First-principles data

## 4H-SiC crystal grown in hydrogen (10^−1 bar, 2200 °C, anion share 0.5) with Al incorporated at 10^20.7 cm⁻³ and then heat-treated at 1200 °C
VASP (PBEsol with hybrid band edges) results
remark: hydrogen from H2 or its compound with the anion, whichever gives it the lower chemical potential
log₁₀ of the valence-band hole concentration in cm⁻³: 18.03
log10 concentration at the solubility limit (at./cm³): 20.27
supersaturation Δμ: 0.329 eV